Li2AlBSe4 in I-4 by rVV10+U → average electron effective mass 0.43 mₑ
RbNaTcBr$_{6}$ (rubidium sodium technetium bromide) in P$\bar{3}$1c, trigonal by r2SCAN+rVV10 → average electron effective mass 12.00 mₑ